Cu<sub>2</sub>CdSiS<sub>4</sub> [#7], (032) slab; r2SCAN (remark: perhaps lowered by a distortion); surface energy γ: 0.41 J/m^2
SnGe<sub>2</sub>C [#160], +2% (0001) biaxial strain, out-of-plane dimension fixed; r2SCAN; average nearest-neighbor distance ⟨d<sub>NN</sub>⟩: 2.186 Å; shortest Ge–X distance (X in the first shell): 2.004 Å; longest Ge–X distance (X = first-shell neighbor): 2.657 Å
SmTbNBr<sub>3</sub> [#12]; r2SCAN+rVV10; conduction-band effective mass: 1.40 m_0
layered LiCoO2 [R-3m]; PBE0; second-order elastic constant C<sub>33</sub>: 252 GPa; second-order elastic constant C<sub>44</sub>: 63.3 GPa; second-order elastic constant C<sub>66</sub>: 157 GPa
Zn<sub>3</sub>Ga<sub>2</sub>Se<sub>6</sub> [#146], absolute temperature 600 K; r2SCAN; phonon thermal conductivity along the a axis: 2.7 W/mK; b-direction phonon thermal conductivity k<sub>ph</sub>: 2.7 W/mK; LTC along the c-axis: 3.2 W/mK
K<sub>5</sub>Zr<sub>2</sub>F<sub>13</sub> [#12]; r2SCAN; average Bader charge of K: 0.90 e; average Bader charge of Zr: 2.88 e; average Bader charge of F: -0.79 e
RbMg<sub>4</sub>As<sub>3</sub> [#123]; PET-OMat-S (machine-learned potential); lowest zone-center optical phonon frequency (negative if imaginary): 35.73 1/cm; directionally averaged lattice thermal conductivity κ<sub>L</sub> at room temperature: 1.794 W/mK; in-plane (⊥ c) lattice thermal conductivity at room temperature: 2.479 W/mK; phonon thermal conductivity along the c-axis at room temperature: 0.423 W/mK; lattice thermal conductivity (κ<sub>xx</sub> + κ<sub>yy</sub> + κ<sub>zz</sub>)/3 at room temperature with one isotope per element: 1.840 W/mK
α-Ga<sub>2</sub>O<sub>3</sub>(0001) contacted by TaB<sub>2</sub>; r2SCAN; interfacial energy: 0.78 J/m^2
BaAs2O6 [P63/mcm], at 600 K; r2SCAN; Λ<sub>median</sub> of heat-carrying phonons: 13 nm; v<sub>median</sub> of heat-carrying phonons: 3.1 km/s; median phonon scattering time for heat-carrying modes: 5.6 ps
rubidium cadmium tribromide [#62]; r2SCAN; r²SCAN bandgap excluding SOC: 3.52 eV
TiTa<sub>2</sub>Nb [#123]; r2SCAN; bare plasma frequency ω<sub>pl</sub>: 5.81 eV; square root of the mean-square Fermi velocity: 4.22 ×10⁵ m/s; λ × ρ<sub>0</sub>: 6.72 ×10⁻¹⁶ Ω m²; minimum plasma frequency: 5.44 eV; plasma frequency along the direction where it is highest: 6.49 eV; resistivity × MFP along the best axis: 5.23 ×10⁻¹⁶ Ω m²
CsKS [#62]; HSE06; calculated minimum direct band gap: 3.59 eV; calculated band gap including spin-orbit coupling: 3.58 eV
Fe1 Ni1 O4 Sn1 [Imma], Bi-for-Fe substitution, 1 of 4 replaced; r2SCAN+rVV10 (remark: doubtful: the average over energy may be far from the value at the Fermi level itself, and can even change the other way); N(E) within ~0.4 eV of E<sub>F</sub>: 0.162 states/eV per atom
Hf3Ni2RhAl3 [P-62m]; r2SCAN; real relative permittivity (n² − k²) at 633 nm: 12; dielectric loss factor ε″ at 633 nm wavelength: 29
Na<sub>2</sub>Rh<sub>2</sub>SnO<sub>6</sub> [#12]; r2SCAN; effective mass m<sub>n</sub>* for electrons 6° away from [10−1]: 1.7 m_0; m<sub>e</sub>* along b: 1.9 m_0; effective mass m<sub>n</sub>* for electrons 2° away from [101]: 4.3 m_0
Zr<sub>3</sub>Rh<sub>5</sub> [#63]; r2SCAN; crystal density: 9.95 g/cc; energy above the convex hull of competing phases: -31 meV/atom; cohesive energy E<sub>c</sub>: 6.40 eV/atom; density of states at the Fermi level: 0.36 per eV per atom